We ran DFT (r2SCAN) on Mg2AlTaN4 [Pmn21] (at 300 K) and found that its lattice thermal conductivity (a) is 53 W/(m K), its lattice thermal conductivity (b) is 42 W/(m K) and its lattice thermal conductivity (c) is 49 W/(m K).